Computed values

We ran DFT (r2SCAN) on cubic BiCrSrPbSe6 (F-43m) (remark: another spin order may be lower) and found that its total magnetic moment is 3.04 μB/formula unit.

When Na3SbO3 (P-3) is calculated with DFT-PBE, the net moment per formula unit is 0.00 μB.

We ran r2SCAN+rVV10 on orthorhombic HgBiO2I (Pnma) and found that its total magnetic moment per formula unit is 0.00 μB.

We ran DFT (r2SCAN) on triclinic WIrAg2O6 (P-1) (remark: the magnetic order is undecided) and found that its total magnetic moment per formula unit is 0.23 μB.

We ran r2SCAN+U on cubic PuCrBa2O6 (Fm-3m) and found that its net moment per formula unit is 0.00 μB.

We ran HSE06+D3(BJ) on rhombohedral VHf2S6 (R-3) (remark: another spin order may be lower) and found that its net moment is 1.00 μB/formula unit.

We ran DFT (r2SCAN) on YUO4 (Fddd) and found that its total spin moment is 1.00 μB/formula unit.

When tetragonal Sn2Mn2Sr5Te3 (I4/mmm) is calculated with DFT (r2SCAN), the net magnetisation is 0.00 μB per formula unit.